First-principles data

MACE-MPA-0 (machine-learned potential) run on tetragonal Co2Pd5Cu (I4/mmm) finished: unit cell volume (Z = 2) = 227.2 Å³
HSE06 run on orthorhombic CsNbB2O6 (Pmn2_1) finished: conventional cell volume (20 atoms) = 298.0 Å³
r²SCAN run on CsRbAg2S6 (C2) finished: unit-cell volume = 561.0 Å³, number of atoms in the cell = 20
r²SCAN run on Heusler TiCo2Si finished: cell volume (16 atoms) = 186.6 Å³
GAM run on cubic ScIrCoIn (F-43m) finished: conventional cell volume (16 atoms) = 260.7 Å³
r²SCAN run on tetragonal BaSbO3 (I4/m) finished: unit cell volume (20 atoms) = 305.2 Å³
PBEsol run on tetragonal Ti3RhPt2 (P4/mmm) finished: cell volume (6 atoms) = 88.77 Å³, volume per atom = 14.79 Å³
LDA run on beta-Co finished: volume of the unit cell = 40.08 Å³, number of atoms in the cell = 4
HSE06 run on orthorhombic YWN3 (Ama2) finished: cell volume V = 294.3 Å³, number of formula units Z = 4
HSE06 run on CaZnCdTeO6 (R3) finished: unit cell volume (hexagonal axes) = 375.0 Å³, number of atoms in the cell = 30, volume per atom = 12.50 Å³
r²SCAN run on tetragonal Zn3Sb2 (P4_2/nmc) finished: volume of the conventional unit cell = 988.4 Å³, number of atoms in the cell = 40, volume per atom = 24.71 Å³
PBE run on beta-LiAl finished: unit cell volume = 256.8 Å³, number of formula units Z = 8
LDA run on tetragonal HfTiGe2O8 (I-4m2) finished: unit cell volume = 261.6 Å³, number of atoms in the cell = 24, volume per atom = 10.90 Å³
PBEsol run on CdPbSe2 (R-3m) finished: volume of the conventional unit cell (hexagonal axes) = 303.1 Å³, number of formula units Z = 3, volume per atom = 25.26 Å³
r²SCAN run on trigonal SrMg2Sb2 (P-3m1) finished: cell volume (5 atoms) = 152.2 Å³
r²SCAN run on rhombohedral Y4MgAg2Zn (R-3m) finished: volume of the unit cell (hexagonal axes) = 586.8 Å³, number of atoms in the cell = 24